- NaHF2 (Pnnm): r2SCAN meta-GGA strongest infrared line 1511 cm-1, strongest infrared line's intensity 1981 km/mol, total infrared intensity 4412 km/mol, highest polar longitudinal frequency 1966 cm-1
- Fe5GeB2 (I4/mcm), (103) surface: r2SCAN meta-GGA surface energy 2.12 J/m2
- CuBiOTe (P4/nmm), +1.5% uniaxial strain along [100]: r2SCAN meta-GGA lowest optical phonon at the zone centre (negative if imaginary) 19.70 cm⁻¹
- Pbcn FeAl3Si2(001) on Pbam PbZrO3(001): r²SCAN+rVV10 with HSE06 band edges (remark: this method failed a lab check: a barrier's change between two metals on one substrate) electron barrier 0.01 eV, hole barrier 3.52 eV
- CuSiAsS (R3m), 300 K: r2SCAN meta-GGA median free path (heat carriers) 170 nm, median speed (heat carriers) 2.9 km/s, median lifetime (heat carriers) 45 ps
- GaAgGeO4 (I-4): r2SCAN meta-GGA volume 14.7 Å³/atom
- PuPaSe4 (P4/mmm): r²SCAN+rVV10 absorption of a small sphere in water (400 to 700 nm) 12 μm²/μm³, absorption of a small sphere in water (700 to 1350 nm) 2.4 μm²/μm³
- C12H14N2 (P21): r²SCAN+rVV10 nearest neighbours (H–N) 1.03 Å, nearest neighbours (C–H) 1.08 Å, nearest neighbours (C–N) 1.34 Å, nearest neighbours (C–C) 1.39 Å
- In4Sr3Ge2 (C2/m): r2SCAN meta-GGA plasma frequency 1.77 eV, rms Fermi velocity 4.18 ×10⁵ m/s, resistivity times mean free path 71.1 ×10⁻¹⁶ Ω m², lowest plasma frequency 1.08 eV, highest plasma frequency 2.10 eV, resistivity times mean free path along best axis 52.7 ×10⁻¹⁶ Ω m²
- Al8Fe3 (C2/c): r2SCAN meta-GGA elastic constant (C11) 264 GPa, elastic constant (C12) 48.7 GPa, elastic constant (C13) 55.9 GPa, elastic constant (C22) 245 GPa, elastic constant (C23) 35.6 GPa, elastic constant (C33) 237 GPa
- MnP4 (Cc): HSE06 + spin-orbit coupling undoped Seebeck coefficient (second, 900 K) 591 μV/K
- PtCaP (P-6m2): OFR2 formation energy -1.16 eV/atom
- In6AsSb5 (C2), V_Sb× (site 5 of 5), vs. pure elements, 36 atoms/cell: rev-vdW-DF2 (remark: doubtful: it includes the strain energy of another functional's geometry) formation energy 1.95 eV
- In2Ag2GeSe6 (Cc), n-type conduction: r²SCAN + spin-orbit coupling (remark: The undoped crystal's own electrons and holes change the coefficient by 10 μV/K or more up to 10¹⁸ per cm³ at 900 K, and the second set's often at heavier doping and lower temperature too. Those values hang on the gap, and on giving electrons and holes the same relaxation time. r2SCAN usually makes a gap too narrow. HSE06 gives these bands a gap of 1.34 eV) Seebeck coefficient at 300 K (doping 1e+18 per cm³) -278 μV/K, Seebeck coefficient at 300 K (doping 1e+19 per cm³) -112 μV/K, Seebeck coefficient at 300 K (doping 1e+20 per cm³) -36 μV/K
- Sn2MnF6 (C2/c): r²SCAN+U+rVV10 magnetisation 0.38 T
- SnPb7Te8 (Fm-3m): r²SCAN+rVV10 nearest neighbours (Sn–Te) 3.20 Å, nearest neighbours (Pb–Te) 3.24 Å
- USr2Rb3O6 (C2/m): r²SCAN+U rms displacement along one axis at 0 K (Rb) 0.050 Å, rms displacement along one axis at 0 K (Sr) 0.039 Å, rms displacement along one axis at 0 K (U) 0.027 Å, rms displacement along one axis at 0 K (O) 0.060 Å
- Zr2SnN (P63/mmc): r2SCAN meta-GGA (remark: metallic, and in good metals electrons carry most of the heat) electronic thermal conductivity by Wiedemann Franz at 300 K 36 W/(m K), bulk over shear modulus 1.90, longitudinal sound speed 5.78 km/s, transverse sound speed 3.21 km/s, mean sound speed 3.58 km/s, Debye temperature 412 K, minimum lattice thermal conductivity 1.0 W/(m K)
- ordered WSe0.5S1.5 (Pm), V_Se: r²SCAN+rVV10 with HSE06 band edges zero phonon line (hole capture at charge -1) 1.04 eV, relaxation energy (hole capture at charge -1) 0.10 eV, mean phonon energy (hole capture at charge -1) 20 meV, lower bound on the Huang Rhys factor (hole capture at charge -1) 4.8, classical barrier to nonradiative capture (hole capture at charge -1) 2.28 eV, emission peak if radiative (hole capture at charge -1) 0.94 eV
- In6NP2As3 (P3m1), -1% biaxial strain in the (0001) plane: r2SCAN meta-GGA energy relative to the unstrained cell 2.132 meV/atom, mean in-plane stress, positive in tension -1.367 GPa
- V2Nb3Te4 (Cm): r²SCAN+rVV10 largest atomic moment 1.63 μB, magnetisation 0.00 T, lead of parallel spins over the best other order -17 meV per magnetic atom
- SnPt6Ba2Sb (C2/m): r2SCAN meta-GGA states at the Fermi level 0.39 per eV per atom
- BiAl2Rb2AsH2 (Pm): HSE06 hybrid DFT shortest distance from Al to its first shell of neighbours 1.656 Å, longest distance from Al to its first shell of neighbours 1.660 Å
- BaRh5Sb2 (Immm): r2SCAN meta-GGA states at the Fermi level 0.61 per eV per atom